Calculated properties

crystal	space group	system	theory	remark	result
Ti2NpTl3Te6	C2/m, no. 12	-	hybrid DFT (HSE06)	-	theoretical band gap 0.42 eV
CrAs	P63/mmc	-	DFT (r2SCAN)	-	plasma frequency 3.00 eV; rms Fermi velocity 4.33 ×10⁵ m/s; resistivity times mean free path 31.5 ×10⁻¹⁶ Ω m²; lowest plasma frequency 2.71 eV; highest plasma frequency 3.50 eV; resistivity times mean free path along best axis 22.6 ×10⁻¹⁶ Ω m²
amorphous Zn54Ga46 oxide	-	-	r2SCAN+rVV10	a learned potential made the glass	density 5.30 g/cm³
Mn5Si3	I4/mcm	-	DFT (r2SCAN)	-	resistivity times mean free path along worst axis 36.5 ×10⁻¹⁶ Ω m²; spin polarisation of current 12 %
BAl4As5	I-4, no. 82	-	GFN1-xTB (tight binding)	-	lowest optical phonon at the zone centre (negative if imaginary) 79.01 cm⁻¹
InAuMg4	Pmmm, no. 47	-	DFT (r2SCAN)	-	elastic constant (C11) 43.4 GPa; elastic constant (C12) 21.1 GPa; elastic constant (C13) 39.0 GPa; elastic constant (C22) 122 GPa; elastic constant (C23) 27.2 GPa; elastic constant (C33) 108 GPa
Sn2ULi3Te6	C2/m, no. 12	-	r2SCAN+rVV10	-	theoretical least direct gap 0.16 eV; theoretical band gap with spin-orbit coupling 0.16 eV
C6H8BKN4	Cmc21, no. 36	electrons	r2SCAN + SOC	-	highest power factor over relaxation time (300 K) 6.2 ×10¹⁰ W/(m K² s); highest power factor over relaxation time (600 K) 12 ×10¹⁰ W/(m K² s); highest power factor over relaxation time (900 K) 16 ×10¹⁰ W/(m K² s)
AlPtV6	Pm-3, no. 200	-	DFT-PBEsol	-	density of states within about 0.2 eV of the Fermi level 1.383 states/eV per atom; shear modulus (Hill average) 97.27 GPa; Young's modulus (Hill average) 252.5 GPa; elastic constant C11 366.7 GPa; elastic constant C12 128.7 GPa; elastic constant C44 84.96 GPa
InBNSb	P3m1, no. 156	-	LAK	-	density of states within about 0.2 eV of the Fermi level 0.203 states/eV per atom
PdTi2ZrN	P4/mmm, no. 123	-	DFT (r2SCAN)	-	energy of formation -1.07 eV per atom
InPb3Bi	Cm	-	PBEsol with the coupling to phonons, with spin-orbit coupling	-	Sommerfeld coefficient γ, with spin-orbit coupling 16.82 mJ/(mol K²)